DFT results

Within r2SCAN, BaPdP (space group P213) is found to have a N(E) within ~0.4 eV of E_F of 0.411 states/eV per atom. FeOsAl4 (space group Pmc2_1, orthorhombic) was studied in HSE06, where its N(E) within ~0.4 eV of E_F equals 0.214 states/eV per atom, its spin polarization near the Fermi level equals 22.30 % and its largest local spin magnetic moment μ_spin equals 2.505 Bohr magnetons. Within LAK, CaCu2O3 (space group Pmmn, orthorhombic) (-3% uniaxial strain along [100]) is found to have a N(E) within ~0.4 eV of E_F of 0.285 states/eV per atom. Within SCAN+rVV10, NiPdCuSn (space group F-43m, cubic) is found to have a N(E) within ~0.4 eV of E_F of 0.498 states/eV per atom. Within r²SCAN+rVV10, As incorporated on the Co sublattice (AsCo) in C15 NbCo2 (space group Fd-3m, cubic) (1 in 16) is found to have a N(E) within ~0.4 eV of E_F of 1.308 states/eV per atom. A neutral Au vacancy (site 2 of 5) in Au12CuIn3 (space group P4/mmm) (32-atom cell) was studied in r2SCAN, where its N(E) within ~0.4 eV of E_F equals 0.317 states/eV per atom. UIrPb2 (space group Immm, orthorhombic) was studied in PBEsol, where its N(E) within ~0.4 eV of E_F equals 1.604 states/eV per atom, its spin polarization near the Fermi level equals 46.29 % and its largest local spin magnetic moment μ_spin equals 2.726 Bohr magnetons. LaPdGa2Si (space group Imm2, orthorhombic) was studied in SCAN, where its N(E) within ~0.4 eV of E_F equals 0.255 states/eV per atom.